Simulation summary

AlCa2Ni3Si4 (P-4m2, No. 115) / r2SCAN / density of electronic states at εF: 0.40 per eV per atom
C3Na2O9Pb2 (Amm2, No. 38) / r2SCAN / mean Bader atomic volume of sodium: 9.0 Å^3 / mean Bader atomic volume of lead: 20.4 Å^3 / mean Bader atomic volume of carbon: 3.4 Å^3 / mean Bader atomic volume of oxygen: 16.0 Å^3